First-principles data

| compound | symmetry | system | theory | lowest Γ-point phonon frequency excluding acoustic modes (imaginary reported as negative) [1/cm] |
|---|---|---|---|---|
| MnOsAl | P4/nmm, tetragonal | +2% axial strain along [100] at fixed cross-section | PET-OMat-S (machine-learned potential) | 106.8 |
| GdTaO4 | P2/c, monoclinic | under biaxial strain of -2% in the (001) plane | DFT (r2SCAN) | 110.2 |